First-principles data

Crystal & Space group & Method & Remark & ΔHf [eV atom⁻¹] & lab value \\
\hline
rhombohedral Mg5S2Se2Te & R3m & DFT-r2SCAN & - & -1.4 & - \\
monoclinic BiSb3S6 & P21/m & MS0 & doubtful: it includes the strain energy of another functional's geometry & -0.2 & - \\
hexagonal LaPd5 intermetallic & P6/mmm & DFT-r2SCAN & - & -0.6 & - \\
columbite-type nickel(II) metavanadate & - & r2SCAN+U+rVV10 & - & -2.1 & - \\
monoclinic scandium orthoarsenate & P21/c & vdW-DF-cx & doubtful: it includes the strain energy of another functional's geometry & -2.2 & - \\
trigonal HfZrZn2Ga2 intermetallic & P-3m1 & DFT-r2SCAN & - & -0.5 & - \\
triclinic niobium(III) bromide & P-1 & r2SCAN+rVV10 & - & -1.0 & - \\
orthorhombic lutetium cobalt nickel silicide (Lu2Co3NiSi4) & I212121 & DFT-r2SCAN & - & -0.8 & - \\
Sr4Pd3PtAs4 & C2 & rSCAN & doubtful: it includes the strain energy of another functional's geometry & -1.1 & - \\
magnesium monoxide & - & DFT-r2SCAN & - & -3.0 & formation enthalpy -601.7 kJ/mol (periclase, 298 K, coarse crystals) \\
orthorhombic gallium aluminum sulfide (GaAlS3) & Cmc21 & SCAN & doubtful: it includes the strain energy of another functional's geometry & -1.0 & - \\
orthorhombic manganese cobalt boride (MnCo2B) & Immm & DFT-r2SCAN & - & 0.0 & - \\
cubic La6Mg22Al intermetallic & Fm-3m & DFT-r2SCAN & - & -0.1 & - \\
tetragonal tantalum molybdenum silicide (Ta4MoSi3) & I4/mcm & SevenNet-l3i5 (machine-learned potential) & - & -0.5 & - \\
hexagonal hafnium tungsten antimonide (Hf6WSb2) & P-62m & DFT-r2SCAN & - & -0.3 & - \\
monoclinic TlPuTeO6 & C2/m & DFT-r2SCAN & - & -1.8 & - \\
orthorhombic Li2InSn intermetallic & Pmmn & DFT-r2SCAN & - & -0.4 & - \\
tetragonal magnesium nickel niobium oxide (Mg30NiNbO32) & P4/mmm & r2SCAN+U & - & -2.9 & - \\
orthorhombic sodium silver iodide (Na2AgI3) & Immm & DFT-r2SCAN & - & -1.2 & - \\
K2PtCl6-type cesium hexachlorotechnetate(IV) & - & r2SCAN+rVV10 & - & -1.8 & - \\
trigonal SrYZn2Ga2 intermetallic & P-3m1 & r2SCAN+rVV10 & doubtful: it includes the strain energy of another functional's geometry & -0.6 & - \\
monoclinic Mo3Te2S2 & C2/m & MACE-MPA-0 (machine-learned potential) & - & -0.3 & - \\
hexagonal copper lead arsenide (CuPbAs) & P-6m2 & DFT-r2SCAN & - & 0.0 & - \\
tetragonal Hf3MnPt12 intermetallic & P4/mmm & DFT-r2SCAN & - & -1.0 & - \\
LaIr2B2N & I4/mmm & DFT-r2SCAN & - & -1.1 & - \\
tetragonal Al2GeSe & I-42d & DFT-r2SCAN & - & -0.4 & - \\
tetragonal AuIn2 intermetallic & I4/mcm & vdW-DF-cx & doubtful: it includes the strain energy of another functional's geometry & -0.2 & AuIn2 (Fm-3m): formation enthalpy -18 kcal/mol (298.15 K) \\
trigonal rubidium cadmium yttrium fluoride (RbCdYF6) & P312 & TM & doubtful: it includes the strain energy of another functional's geometry & -3.2 & - \\
tetragonal nickel manganese tantalum oxide (NiMnTaO6) & P42nm & r2SCAN+U & - & -2.1 & - \\
monoclinic scandium rhodium boride (Sc3RhB2) & Cm & DFT-r2SCAN & - & -0.8 & - \\
rhombohedral GeSi4C2 & R3m & vdW-DF3-opt2 & doubtful: it includes the strain energy of another functional's geometry & 0.3 & - \\
orthorhombic hafnium nickel nitride (Hf3NiN) & Cmcm & BEEF-vdW & - & -1.0 & - \\